Calculated properties

crystal, symmetry, theory, result
NiCu2, P-62m, PBEsol, unit-cell volume (9 atoms) 99.49 Å³
NaPb3SnV3O12, P-3, HSE06, unit-cell volume (Z = 2) 663.2 Å³
BeZn3Te4, P-43m, r²SCAN, unit-cell volume 216.2 Å³; number of atoms in the cell 8
NbP, P-6m2, PET-OMat-S (machine-learned potential), unit-cell volume (Z = 1) 32.43 Å³
HfIr7, Fm-3m, MACE-MPA-0 (machine-learned potential), unit-cell volume 479.6 Å³; number of formula units Z 4
PdAg2CuSn2, Immm, SevenNet-l3i5 (machine-learned potential), unit-cell volume 231.8 Å³; number of atoms in the cell 12
CrOF, Pmn21, r²SCAN+rVV10, unit-cell volume 62.16 Å³; number of atoms in the cell 6
LiAgCrF6, P312, HSE06, unit-cell volume 120.6 Å³; number of atoms in the cell 9; volume per atom 13.40 Å³
La2IrAg, P21/m, r²SCAN, unit-cell volume (Z = 2) 213.0 Å³
rutile VO2, -, MACE-MPA-0 (machine-learned potential), unit-cell volume (Z = 2) 62.02 Å³
Mn3Co, P-4m2, PBEsol, unit-cell volume 41.01 Å³; number of formula units Z 1
Sc2NCl2, P-3m1, r²SCAN+rVV10, unit-cell volume (5 atoms) 85.25 Å³; volume per atom 17.05 Å³